First-principles data

Fe₂NiPdTe₈ (C2/m) | MACE-MPA-0 (machine-learned potential) | volume of the conventional unit cell 593.9 Å³ | number of atoms in the cell 24
MnNb₂Te₄ (C2/m) | r2SCAN meta-GGA | conventional cell volume (Z = 2) 349.7 Å³
Hf₈BC₃N₄ (R3̄m) | DFT (PBEsol) | volume of the conventional unit cell (hexagonal axes, 48 atoms) 576.0 Å³ | volume per atom 12.00 Å³
KNa₂SbI₆ (P4/m) | DFT (PBEsol) | cell volume V (10 atoms) 440.0 Å³